scandium hafnium nitride (ScHf$_3$N$_4$) (space group Pm$\bar{3}$m) was studied in r2SCAN, where its signed spin polarisation of the current (majority +, minority −) equals 0.00 %, its ħω_p (minimum over directions) equals 8.01 eV, its maximum directional plasma frequency ω$_p$,max equals 8.01 eV, its ρλ product equals 8.3 10⁻¹⁶ Ω m², its resistivity times electron mean free path along the axis where the product is smallest equals 8.3 10⁻¹⁶ Ω m² and its ρλ along the worst axis equals 8.3 10⁻¹⁶ Ω m².
Within r2SCAN, the Sr-Au-In compound SrAuIn$_4$ (space group Cmcm) is found to have a signed spin polarisation of the current (majority +, minority −) of 0.00 %, a ħω_p (minimum over directions) of 4.33 eV, a maximum directional plasma frequency ω$_p$,max of 5.07 eV, a ρλ product of 21.2 10⁻¹⁶ Ω m², a resistivity times electron mean free path along the axis where the product is smallest of 19.1 10⁻¹⁶ Ω m² and a ρλ along the worst axis of 23.5 10⁻¹⁶ Ω m².
Ta2WB2 (space group P4/mbm) was studied in r2SCAN, where its signed spin polarisation of the current (majority +, minority −) equals 0.00 %, its ħω_p (minimum over directions) equals 3.00 eV, its maximum directional plasma frequency ω$_p$,max equals 3.75 eV, its ρλ product equals 25.0 10⁻¹⁶ Ω m², its resistivity times electron mean free path along the axis where the product is smallest equals 18.1 10⁻¹⁶ Ω m² and its ρλ along the worst axis equals 30.8 10⁻¹⁶ Ω m².
Within r2SCAN, Mg2Ir2Ge (space group C2/c) is found to have a signed spin polarisation of the current (majority +, minority −) of 0.00 %, a ħω_p (minimum over directions) of 1.26 eV, a maximum directional plasma frequency ω$_p$,max of 2.11 eV, a ρλ product of 72.9 10⁻¹⁶ Ω m², a resistivity times electron mean free path along the axis where the product is smallest of 45.8 10⁻¹⁶ Ω m² and a ρλ along the worst axis of 119.0 10⁻¹⁶ Ω m².
Within r2SCAN+rVV10, Hg$_2$Ba$_3$KSb$_2$O$_{12}$ (space group Pn$\bar{3}$m) is found to have a signed spin polarisation of the current (majority +, minority −) of 0.00 %, a root-mean-square Fermi speed ⟨v_F²⟩^(1/2) of 3.29 10⁵ m/s, a ħω_p (minimum over directions) of 2.68 eV, a ρλ product of 24.2 10⁻¹⁶ Ω m², a resistivity times electron mean free path along the axis where the product is smallest of 24.2 10⁻¹⁶ Ω m² and a ρλ along the worst axis of 24.2 10⁻¹⁶ Ω m².
Within r2SCAN, barium lead bismuth oxide (Ba$_4$Pb$_3$BiO$_{12}$) (space group P2/m) is found to have a signed spin polarisation of the current (majority +, minority −) of 0.00 %, a ħω_p (minimum over directions) of 1.50 eV, a maximum directional plasma frequency ω$_p$,max of 2.86 eV, a ρλ product of 70.6 10⁻¹⁶ Ω m², a resistivity times electron mean free path along the axis where the product is smallest of 52.9 10⁻¹⁶ Ω m² and a ρλ along the worst axis of 171.6 10⁻¹⁶ Ω m².
Within r2SCAN, tantalum zinc germanide (Ta$_5$ZnGe$_2$) (space group I4/mcm) is found to have a signed spin polarisation of the current (majority +, minority −) of 0.00 %, a ħω_p (minimum over directions) of 2.84 eV, a maximum directional plasma frequency ω$_p$,max of 3.30 eV, a ρλ product of 21.0 10⁻¹⁶ Ω m², a resistivity times electron mean free path along the axis where the product is smallest of 19.5 10⁻¹⁶ Ω m² and a ρλ along the worst axis of 24.5 10⁻¹⁶ Ω m².
Within r2SCAN, the Ag-Sn compound Ag$_3$Sn (space group P6$_3$/mmc) is found to have a signed spin polarisation of the current (majority +, minority −) of 0.00 %, a ħω_p (minimum over directions) of 6.11 eV, a maximum directional plasma frequency ω$_p$,max of 6.51 eV, a ρλ product of 13.5 10⁻¹⁶ Ω m², a resistivity times electron mean free path along the axis where the product is smallest of 12.2 10⁻¹⁶ Ω m² and a ρλ along the worst axis of 14.3 10⁻¹⁶ Ω m².